First-principles data

Compound, Symmetry, Method, Unit-cell volume [Å³], Number of atoms in the cell, Volume per atom [Å³]
Zn2SnS3, P-3m1, PET-OMat-S (machine-learned potential), 115.2, 6, 19.20